First-principles data

DFT-HSE06 gives RbScSnO4 [Pm, no. 6] a total magnetic moment of 0.00 μB/formula unit.